When Si and V on each other's sites in Ta2V3Si (P63/mmc) (charge: 0) is calculated with r2SCAN, the defect formation energy E_form of a closely spaced antisite pair is 0.08 eV. We ran r2SCAN+rVV10 on the (Cd_Hg + Hg_Cd) defect complex in Cd3HgTe4 (P-43m) (charge: 0) and found that its defect formation energy E_form of a closely spaced antisite pair is -0.01 eV. When the (Sn_Sr + Sr_Sn) defect complex in Sn2SrO3 (Pcca) (charge: 0) is calculated with r2SCAN+rVV10, the defect formation energy E_form of a closely spaced antisite pair is 1.95 eV. We ran r2SCAN on the (La_Ta + Ta_La) defect complex in lanthanum heptatantalate (LaTa7O19) (P-6c2) (charge: 0) and found that its defect formation energy E_form of a closely spaced antisite pair is 2.93 eV. When Sb and Sr on each other's sites in SrRu4Sb12 (Im-3) (charge: 0) is calculated with r2SCAN (remark: ends as another defect, in which an exchanged atom lies far from the site that it was given), the defect formation energy E_form of a closely spaced antisite pair is 2.69 eV. We ran r2SCAN on the (Fe_Ni + Ni_Fe) defect complex in Pt2NiFe (P4/mmm) (charge: 0) and found that its defect formation energy E_form of a closely spaced antisite pair is 0.45 eV. We ran r2SCAN on the (Mg_Zr + Zr_Mg) defect complex in Zr2ScMgN4 (Imma) (charge: 0) and found that its defect formation energy E_form of a closely spaced antisite pair is -0.26 eV. We ran r2SCAN on the (Pd_Se + Se_Pd) defect complex in verbeekite (palladium diselenide) (charge: 0) and found that its defect formation energy E_form of a closely spaced antisite pair is 1.94 eV.